SrPbSb₂O₈ (P1̄) | DFT (r2SCAN) | magnetic moment 0.00 μB/formula unit
CoAgAl (P3m1) | DFT (r2SCAN) (remark: another spin order may be lower) | magnetic moment 1.53 μB/formula unit
VSeTe (P3̄m1) | DFT (LDA) (remark: another spin order may be lower) | magnetic moment 0.8 μB/formula unit
La₃BiO₆ (R3̄) | HSEsol | magnetic moment 0.00 μB/formula unit
Li4Ba7Co4O17 (P-43m) | r2SCAN+U | magnetic moment 0.00 μB/formula unit
LiInGa (Cmcm) | DFT (r2SCAN) | magnetic moment 0.00 μB/formula unit
Ir4CoCu4Al7 (Cmm2) | DFT (PBEsol) (remark: another spin order may be lower) | magnetic moment 2.31 μB/formula unit
triclinic CaGe₂O₅ | hybrid DFT (HSE06) | magnetic moment 0.00 μB/formula unit
Cs₂PbW₂MoO₁₂ (C2) | DFT (r2SCAN) | magnetic moment 0.00 μB/formula unit
NaAu2As2 (Cmcm) | DFT (r2SCAN) | magnetic moment 0.00 μB/formula unit
ZrBe₂ (P6/mmm) | r2SCAN+rVV10 | magnetic moment 0.00 μB/formula unit
CrSn2O6 (P-421m) | r2SCAN+U+rVV10 (remark: the magnetic order is undecided) | magnetic moment 2.00 μB/formula unit
Sr₂Ca₂Pd (P4/mmm) | DFT (r2SCAN) | magnetic moment 0.00 μB/formula unit
Cu₃WO₅ (C2/m) | r2SCAN+U | magnetic moment 0.00 μB/formula unit
K3CuO2 (Ibam) | r2SCAN+rVV10 | magnetic moment 0.00 μB/formula unit
FeOsO4 (C2/m) | PBE+U (remark: other calculations of this phase find no net moment) | magnetic moment 3.79 μB/formula unit